SrPdAuAs2 [P4/nmm]
functional: r2SCAN+rVV10
volume of the unit cell: 206.2 Å³
number of formula units Z: 2

Na2AlBZrO6 [R3m]
functional: DFT (PBEsol)
cell volume V (hexagonal axes): 421.3 Å³
number of atoms in the cell: 33

Ta4GaTe2Se2S4 [Imm2]
functional: DFT (PBEsol)
conventional cell volume (Z = 2): 580.1 Å³

Ir3Se2Te4 [C2/m]
functional: DFT (PBEsol)
unit cell volume: 396.1 Å³
number of formula units Z: 2